Calculated properties

Calculations on the 99Ru Mössbauer spectrum of Ce5Ru3Al2 (R3) with DFT (r2SCAN) yield a mean isomer shift against Ru metal of 0.08 mm/s.
With DFT (r2SCAN), we obtain for ruthenium-99 Mössbauer spectra of Nb$_{4}$Ru$_{7}$Ge$_{6}$ (Im$\bar{3}$m) a mean isomer shift against Ru metal of -0.30 mm/s.
Calculations on the 99Ru Mössbauer spectrum of V2Ru5Si (Pbam) with DFT (r2SCAN) yield a mean isomer shift against Ru metal of -0.09 mm/s.
With DFT (r2SCAN), we obtain for ruthenium-99 Mössbauer spectra of Ru$_{2}$Ir$_{3}$ (P2$_{1}$/m) a mean isomer shift against Ru metal of -0.12 mm/s.